Simulation summary

Task: estimate the HSE06 result for a vanadium atom occupying a Si site in amorphous Si33.33O66.67 (remark: this method failed its lab check; a learned potential made the glass; HSE06 spreads holes too much in silica).
Answer: standard deviation over sites of the transition level above valence band (+1/0) 0.08 eV and standard deviation over sites of the transition level above valence band (0/-1) 0.14 eV

Q: What does HSE06 give for a Co atom occupying an Al site in amorphous Al40O60 (remark: this method failed its lab check; a learned potential made the glass)?
A: The standard deviation over sites of the transition level above valence band (+1/0) is 0.24 eV and the standard deviation over sites of the transition level above valence band (0/-1) is 0.15 eV.